Simulation summary

With r²SCAN, we obtain for La₂Cu₂Ge₃ (Cmcm, No. 63) an energy above hull of 59 meV/atom, a cohesive energy of 4.58 eV/atom, a states at Fermi level of 0.20 per eV per atom, an unenhanced Sommerfeld coefficient of 3.22 mJ/(mol K²) and a density of 7.22 g/cm³. With r²SCAN, we obtain for HfZr₂FeRh₂Al₃ (Amm2, No. 38) an energy above hull of 66 meV/atom, a cohesive energy of 5.60 eV/atom, a states at Fermi level of 0.50 per eV per atom, an unenhanced Sommerfeld coefficient of 10.71 mJ/(mol K²), a density of 7.76 g/cm³ and a formation energy with spin-orbit coupling of -0.701 eV/atom. Calculations on LaNiInRuO₆ (P1̄, No. 2) with PET-OMat, harmonic, on a structure that the potential relaxed and DFT didn't yield a ratio of the lowest phonon gap's upper edge to its lower (1 if there is no gap) by a learned potential of 1.03, a zero-point energy by a learned potential of 55.7 meV per atom and a vibrational entropy at 298 K by a learned potential of 229 J/(mol K). Calculations on Mg₂UNb₃N₆ (C2/m, No. 12) with r²SCAN yield an energy above hull of 48 meV/atom, a cohesive energy of 6.09 eV/atom, a states at Fermi level of 0.10 per eV per atom, an unenhanced Sommerfeld coefficient of 2.8 mJ/(mol K²), a density of 8.05 g/cm³ and a formation energy with spin-orbit coupling of -1.361 eV/atom.